First-principles data

compound  symmetry  theory  unit-cell volume (Z = 1) [Å³]
CaAuF5  P-1  r2SCAN  118.8